r2SCAN meta-GGA gives Hf4AuGaC2 [P-6m2] an electric field gradient Vzz at Ga of -17.1 ×10²¹ V/m², a Ga-site field-gradient asymmetry parameter of 0.00, an absolute value of the nuclear quadrupole coupling constant of gallium of 70.5 MHz, a position of the highest-frequency peak in the gallium NQR spectrum of 35.3 MHz and a C-site field-gradient asymmetry parameter of 0.00.